DFT results

1. Sr3InO (Pm-3m), -2% biaxial strain in the (001) plane: rev-vdW-DF2 cell volume per atom 28 Å³/atom